Simulation summary

r2SCAN predicts that rhombohedral SrPtB2O6 (space group R-3) (at 300 K) has a median speed (heat carriers along the worst direction) of 1.9 km/s and a median lifetime (heat carriers along the worst direction) of 22 ps.